Simulation summary

LaMg2Si2 [#139] by DFT (r2SCAN) -> energy above hull 21 meV/atom, cohesive energy 3.84 eV/atom, states at Fermi level 0.42 per eV per atom, unenhanced Sommerfeld coefficient 5.00 mJ/(mol K²), density 3.74 g/cm³
Sc3Ni4Ge4 [Immm] by DFT (r2SCAN) -> energy above hull 82 meV/atom, cohesive energy 4.88 eV/atom, states at Fermi level 0.47 per eV per atom, unenhanced Sommerfeld coefficient 12.1 mJ/(mol K²), density 6.54 g/cm³